First-principles data

We ran DFT-r2SCAN on Ca2 Rh2 Si1 [C2/c] and found that its ω_p is 2.79 eV, its root mean square (RMS) electron velocity on the Fermi surface is 3.38 ×10⁵ m/s, its λ × ρ_0 is 23.6 ×10⁻¹⁶ Ω m², its lowest Drude plasma frequency is 1.71 eV, its largest principal value of ω_p is 3.78 eV and its resistivity–mean free path product along the best axis is 13.9 ×10⁻¹⁶ Ω m².
When Hg3Se2Te [Cc] is calculated with DFT-r2SCAN, the lattice constant a is 7.716 Å, the lattice parameter b is 13.43 Å and the c lattice constant is 7.711 Å.
We ran r2SCAN+rVV10 on NaAcI4 [C2/m] and found that its enthalpy of formation is -1.63 eV atom⁻¹.
We ran r2SCAN with HSE06 band edges on the point defect Sb_As in As3 Sb1 Si2 Zn2 [C2] (growth environment most conducive to this defect, lattice site 4c (0.25, 0.27, 0.74)) and found that its defect formation energy E^f for a mid-gap Fermi level is 0.20 eV.
We ran DFT-r2SCAN on the Mössbauer signal from 155Gd nuclei in Cd1 Cu2 Gd2 [P4/mbm] and found that its Gd isomer shift relative to the SmPd3 source is 0.25 mm/s, its Gd quadrupole interaction eQV_zz is 2.44 mm/s, its electric field gradient V_zz at Gd is 5.54 ×10²¹ V/m² and its η of the EFG at Gd is 0.93.
When a (001)-oriented Au1 Hf1 surface [P4/nmm] (18.8-Å-thick slab) is calculated with rMS-RPBEl (remark: doubtful: it includes the strain energy of another functional's geometry), the E_surf is 2.35 J/m^2.
We ran DFT (LDA) on a (11-20)-oriented hexagonal La2O2S surface [P-3m1] (6.0-Å-thick slab) and found that its calculated E_g is 2.07 eV.
When Y3NiCu3 [C2/m] is calculated with DFT-r2SCAN, the Y-4d N(E_F) per eV per Y atom is 0.86, the Ni-3d N(E_F) per eV per Ni atom is 0.33 and the Cu-3d N(E_F) per eV per Cu atom is 0.072.
We ran DFT-r2SCAN on Hf3 In1 Pt12 [P4/mmm] and found that its Hf–Pt nearest-neighbor distance is 2.77 Å, its shortest Pt–Pt bond length is 2.81 Å and its Pt–In nearest-neighbor distance is 2.84 Å.
When MgTi2CrIr2Al2 [P-4m2] is calculated with DFT-r2SCAN, the net spin moment with SOC is 1.00 μB per formula unit.
When Ni2 Pd1 Ta1 [P4/mmm] is calculated with DFT-r2SCAN (remark: without LO-TO splitting), the highest phonon wavenumber at q = 0 (without LO–TO splitting) is 244 cm^-1.
We ran the study of a defect (r2SCAN+rVV10, against HSE06's band edges) on interstitial H in LiBC [P63/mmc] and found that its energy of formation of the defect with the Fermi energy at the gap centre, in the growth limit that favours it is 1.88 eV.